{"compound": "LiTiIrSn", "space_group": "F-43m", "method": "DFT (PBEsol)", "conventional cell volume [Å³]": 243.1, "number of atoms in the cell": 16}
{"compound": "K2CaPbO4 (potassium calcium lead oxide)", "space_group": "P2/m, no. 10", "method": "SevenNet-l3i5 (machine-learned potential)", "conventional cell volume [Å³]": 130.9, "number of atoms in the cell": 8}
{"compound": "Sn", "space_group": "P6/mmm, no. 191", "method": "SevenNet-0 (machine-learned potential)", "conventional cell volume (1 atom) [Å³]": 28.76, "volume per atom [Å³]": 28.76}
{"compound": "BaVF6 (barium vanadium fluoride)", "space_group": "R-3m, no. 166", "method": "DFT (r2SCAN)", "conventional cell volume (hexagonal axes, 24 atoms) [Å³]": 337.2}